First-principles data

LiRh6Si4 in P-6m2, no. 187 | r2SCAN meta-GGA | total magnetic moment 0.00 μB/formula unit
ScNbF7 in P21, no. 4 | r2SCAN+rVV10 | total magnetic moment 0.00 μB/formula unit
NaScPaSe4 in Imma | r2SCAN+rVV10 | total magnetic moment 0.00 μB/formula unit
ThCdAsN in P4/nmm | HSE06 hybrid DFT | total magnetic moment 0.00 μB/formula unit
GaZrS2 in R-3m, no. 166 | r2SCAN+rVV10 | total magnetic moment 0.00 μB/formula unit
CsPdH3 in P63/mmc | r2SCAN meta-GGA | total magnetic moment 0.00 μB/formula unit
Zr3MnRuAlO in F-43m, no. 216 | r2SCAN meta-GGA | total magnetic moment 0.00 μB/formula unit
GaHf3N2 in P63/mmc, no. 194 | r2SCAN meta-GGA | total magnetic moment 0.00 μB/formula unit
MgFe2F6 in P-1, no. 2 | r2SCAN+U | total magnetic moment 4.00 μB/formula unit
FeAsF6 in R-3 | LDA+U (remark: not the ground state) | total magnetic moment 5.00 μB/formula unit
orthorhombic lanthanum dititanate in Cmc21, no. 36 | r2SCAN meta-GGA | total magnetic moment 0.00 μB/formula unit
UPb2 in Cmmm | r2SCAN+SOC (remark: another spin order may be lower) | total magnetic moment 2.82 μB/formula unit